Computed values

1. tetragonal Ba2RuRhSi2 in P-4m2: r2SCAN+rVV10 mean interband ε″ (800–2500 nm) 17
2. kesterite-type Ag2ZnGeS4, temperature: 300, mass of: Ag, mass: 27.0: Boltzmann equation in r2SCAN, with Ag's mass set to 27 r2SCAN Boltzmann-transport lattice thermal conductivity κ_lat at 300 K, averaged over x, y and z, with the mass of one element artificially changed 1.51 W/mK, r2SCAN Boltzmann-transport lattice thermal conductivity κ_l along the best-conducting direction at 300 K after mass substitution on one element 1.53 W/mK, lowest directional κ_L at 300 K (r2SCAN, phonon BTE, mass of one element altered) 1.48 W/mK, r2SCAN-BTE phonon thermal conductivity anisotropy factor (highest/lowest direction) at 300 K after changing the atomic mass of one element 1.03, isotopically pure average lattice thermal conductivity at 300 K (r2SCAN, BTE, one element's mass changed) 1.52 W/mK, mean phonon Γ/ω at 300 K (r2SCAN BTE, atomic mass of one species altered) 6.39 %
3. AgGaGeS4 in I-4, at 600 K: r²SCAN force from third-order IFCs as % of that from second-order IFCs at classical thermal displacements 26, percent of heat-carrying phonon scattering due to four-phonon processes 27, Wigner coherence term as a percentage of total κ_L 12
4. monoclinic Cu3Ga3Te4Se2 in C2: r2SCAN+rVV10 bulk modulus divided by modulus of rigidity 2.12, longitudinal speed of sound 4.13 km s⁻¹, shear wave velocity 2.22 km s⁻¹, mean sound speed 2.48 km s⁻¹, T_D 252 K, κ_L,min 0.56 W/mK
5. Au3Pt on amorphous ZrO2: r²SCAN (remark: a learned potential made the glass) separated-electrode WF 5.371 eV, W_sep (unrelaxed) 0.896 J/m^2
6. orthorhombic BaGdAuSe3 in Cmcm: r2SCAN+rVV10 Gd quadrupolar coupling constant C_Q (absolute value) 161 MHz, highest ν_NQR(Gd) 83.6 MHz
7. trigonal Ca2Ga2Se2S3 in P-3m1: r2SCAN+rVV10 and r2SCAN α_e 0.698, polaron binding energy E_pol (electron) 24 meV, electron polaron mass 0.20 m_e, Fröhlich α (holes) 1.92, hole polaron binding energy 69 meV, mean LO phonon frequency ω_LO 34 meV
8. cubic Ni3PtN in Pm-3m: optB88-vdW ΔE_f -0.05 eV atom⁻¹
9. monoclinic Co2Ni5Rh5 in C2/m: r²SCAN magnetization M 1.06 μ_B/atom
10. monoclinic Rb2NpCl2F4 in C2/m: r2SCAN+rVV10 hull distance 128 meV atom⁻¹, atomization energy per atom 4.54 eV atom⁻¹, theoretical density 4.13 g/cm3, heat of formation with spin-orbit effects included -3.143 eV atom⁻¹
11. tetragonal ZrPd4Zn2Ga in P4/mmm: r²SCAN reflectance dip wavelength 630 nm, reflectance at the dip 41 %
12. monoclinic Ag2HgSnTe3S in Cm, p-type conduction: r2SCAN+SOC (remark: The undoped crystal's own electrons and holes change the coefficient by 10 μV/K or more up to 10¹⁸ per cm³ at 300 K, up to 10¹⁹ at 600 K and up to 10²⁰ at 900 K, and the second set's often at heavier doping and lower temperature too. Those values, of which some even have their sign reversed, hang on the gap, and on giving electrons and holes the same relaxation time. r2SCAN usually makes a gap too narrow. HSE06 gives these bands a gap of 0.43 eV) maximum S²σ/τ at 300 K for abs(S) ≥ 100 μV/K 6.1 ×10¹⁰ W/(m K² s)